First-principles data

DFT-HSE06 gives AlY<sub>3</sub>O (space group Pm-3m) a unit cell volume of 104.7 Å³ and a number of formula units Z of 1.
DFT-r2SCAN gives LaMg4Ni (space group Pmma) a cell volume of 273.6 Å³ and a number of atoms in the cell of 12.
DFT-r2SCAN predicts that MgZnAsBr (space group P-3m1) has a unit cell volume (8 atoms) of 181.9 Å³.
PET-OMat-S (machine-learned potential) predicts that wurtzite SiGe has a conventional cell volume of 87.81 Å³ and a number of formula units Z of 2.
DFT-HSE06 predicts that In<sub>4</sub>NiPd<sub>2</sub> (space group R-3m) has a conventional cell volume (hexagonal axes) of 426.5 Å³ and a number of formula units Z of 3.
rVV10 gives C<sub>8</sub>H<sub>4</sub>N<sub>2</sub>S<sub>2</sub> (space group P2<sub>1</sub>/c) a conventional cell volume of 367.6 Å³, a number of atoms in the cell of 32 and a volume per atom of 11.49 Å³.
DFT-r2SCAN gives AlLi<sub>2</sub>ON (space group P6<sub>3</sub>mc) a unit cell volume of 93.80 Å³ and a number of formula units Z of 2.
DFT-PBEsol predicts that Zn<sub>2</sub>SSe (space group P3m1) has a unit cell volume of 165.8 Å³ and a number of formula units Z of 2.
DFT (LDA) predicts that YNiSi2 (space group R-3m) has a unit cell volume (hexagonal axes) of 189.3 Å³ and a number of formula units Z of 3.
DFT-r2SCAN gives MgPd2In4 (space group R-3m) a unit cell volume (hexagonal axes, 21 atoms) of 477.8 Å³ and a volume per atom of 22.75 Å³.
vdW-DF3-opt2 gives CaAg<sub>2</sub>Cl<sub>4</sub> (space group C2/m) a cell volume V (Z = 2) of 352.6 Å³.
SevenNet-0 (machine-learned potential) predicts that Au3SnBi2 (space group I4/mmm) has a volume of the unit cell of 311.0 Å³ and a number of formula units Z of 2.
WC gives digallium triselenide (space group R-3c) a volume of the unit cell (hexagonal axes) of 658.5 Å³ and a number of atoms in the cell of 30.
DFT-r2SCAN gives Ga<sub>6</sub>Rh<sub>7</sub>La<sub>4</sub> (space group Im-3m) a unit-cell volume (Z = 2) of 644.3 Å³.
DFT-PBEsol predicts that L12 Cu<sub>3</sub>Pd (space group Pm-3m) has a volume of the conventional unit cell of 48.78 Å³ and a number of formula units Z of 1.
DFT-PBEsol gives W<sub>3</sub>Nb<sub>3</sub>C<sub>5</sub> (space group Cm) a conventional cell volume of 251.9 Å³, a number of formula units Z of 2 and a volume per atom of 11.45 Å³.
PET-OMat-S (machine-learned potential) gives C<sub>5</sub>Si (space group P3m1) a unit cell volume of 43.74 Å³, a number of formula units Z of 1 and a volume per atom of 7.291 Å³.
DFT-PBE predicts that MoNb<sub>4</sub>B<sub>5</sub> (space group Cmcm) has a conventional cell volume of 449.6 Å³ and a number of atoms in the cell of 40.
DFT (LDA) gives copper zinc tin sulfide (space group I-42m) a cell volume (16 atoms) of 307.1 Å³ and a volume per atom of 19.19 Å³.
DFT-r2SCAN gives Ba<sub>3</sub>P<sub>4</sub> (space group Fdd2) a unit cell volume of 1702 Å³ and a number of atoms in the cell of 56.
DFT-PBEsol gives Nb<sub>2</sub>TaC<sub>2</sub> (space group C2/m) a cell volume (10 atoms) of 126.4 Å³.
DFT-PBEsol gives Ga<sub>3</sub>P<sub>2</sub>As (space group C222) a unit cell volume of 501.9 Å³, a number of formula units Z of 4 and a volume per atom of 20.91 Å³.
GFN1-xTB (tight binding) gives carbon (space group R-3m) a unit-cell volume (hexagonal axes, 12 atoms) of 103.3 Å³ and a volume per atom of 8.606 Å³.
SevenNet-0 (machine-learned potential) gives PtCuRuTa (space group Pmmm) (remark: doubtful: it relaxed to a cell whose proportions differ from the given one's by over 8%) a unit cell volume (Z = 1) of 59.35 Å³ and a volume per atom of 14.84 Å³.